Simulation summary

Sc5ZrPd4 (P4/mmm) by r2SCAN meta-GGA → intensity reflection coefficient at 450 nm 37 %, intensity reflection coefficient at 550 nm 50 %, intensity reflection coefficient at 633 nm 60 %, intensity reflection coefficient at 650 nm 61 %
B2 MgAu by r2SCAN meta-GGA → intensity reflection coefficient at 450 nm 88 %, intensity reflection coefficient at 550 nm 88 %, intensity reflection coefficient at 633 nm 87 %, intensity reflection coefficient at 650 nm 87 %